Simulation summary

Within r²SCAN, rhombohedral HgBiAsSe in R3m is found to have a unit cell volume (hexagonal axes) of 395.5 Å³ and a number of atoms in the cell of 12.
Within PBEsol, Ti3Ta3N7 in P1 is found to have a volume of the conventional unit cell of 134.5 Å³ and a number of atoms in the cell of 13.
orthorhombic TiPd3Si5 in Imm2 was studied in mBEEF, where its cell volume V (18 atoms) equals 286.8 Å³.
rhombohedral TeS2 in R-3m was studied in HSE06, where its conventional cell volume (hexagonal axes, Z = 3) equals 249.5 Å³.
Within LDA+SOC, cinnabar-type CdTe is found to have a volume of the conventional unit cell (6 atoms) of 175.8 Å³.
Within r²SCAN+U, hexagonal Cu3FeSc2Rh2O9 in P-6m2 is found to have a conventional cell volume of 203.5 Å³, a number of formula units Z of 1 and a volume per atom of 11.97 Å³.
Fe4Co3Ni in I4/mmm was studied in EAM (force field), where its volume of the unit cell equals 182.6 Å³ and its number of formula units Z equals 2.
Within MACE-MPA-0+D3(BJ) (machine-learned potential), trigonal ZrSSe in P3m1 is found to have a volume of the unit cell (Z = 1) of 70.06 Å³.
Within r²SCAN, rhombohedral Na2YCo3O8 in R-3m is found to have a volume of the conventional unit cell (hexagonal axes) of 468.3 Å³ and a number of atoms in the cell of 42.
Within HSE06, orthorhombic BaAgCuSe2 in Cmme is found to have a conventional cell volume of 493.5 Å³ and a number of atoms in the cell of 20.
rhombohedral Hg2Zn2S3Se in R3m was studied in PET-OMAD-S (machine-learned potential), where its conventional cell volume (hexagonal axes) equals 550.9 Å³ and its number of formula units Z equals 3.
HfZr2VN4 in P3m1 was studied in r²SCAN+SOC, where its unit cell volume equals 88.71 Å³ and its number of formula units Z equals 1.
Within SCAN, orthorhombic CaNb2O6 in Pbcn is found to have a cell volume V of 448.2 Å³ and a number of atoms in the cell of 36.
Within PBEsol, CoNiAl2 in Pmma is found to have a volume of the conventional unit cell of 92.05 Å³, a number of formula units Z of 2 and a volume per atom of 11.51 Å³.
Within PBE, tetragonal K2WF4Cl2 in P4/mmm is found to have a volume of the conventional unit cell (Z = 1) of 197.9 Å³ and a volume per atom of 21.99 Å³.
Within MACE-MPA-0 (machine-learned potential), cubic double perovskite Cs2CuBiBr6 is found to have a volume of the conventional unit cell (Z = 4) of 1417 Å³ and a volume per atom of 35.42 Å³.
tetragonal Ca2Cd2O3S in P4/mmm was studied in MACE-MPA-0 (machine-learned potential), where its cell volume V equals 130.5 Å³ and its number of atoms in the cell equals 8.
Within r²SCAN, triclinic Be2Sn3Se3S3Cl4 in P-1 is found to have a unit cell volume (30 atoms) of 906.3 Å³ and a volume per atom of 30.21 Å³.
Within PBE0, orthorhombic In4Te3 in Pnnm is found to have a volume of the unit cell of 931.3 Å³ and a number of atoms in the cell of 28.
Within HSE06, monoclinic Ti2Si2O7 in C2/m is found to have a unit cell volume of 242.2 Å³ and a number of formula units Z of 2.
hexagonal BaPd2Cd3 in P6/mmm was studied in r²SCAN, where its unit cell volume equals 413.1 Å³ and its number of formula units Z equals 3.
rhombohedral LuCu3S3 in R-3 was studied in r²SCAN, where its volume of the conventional unit cell (hexagonal axes) equals 712.3 Å³, its number of formula units Z equals 6 and its volume per atom equals 16.96 Å³.
Within r²SCAN, Cd5HgS3Te3 in Cm is found to have a volume of the unit cell (24 atoms) of 722.4 Å³ and a volume per atom of 30.10 Å³.
Within r²SCAN, rhombohedral NaAu2AlF6 in R-3 is found to have a unit-cell volume (hexagonal axes, 30 atoms) of 382.9 Å³.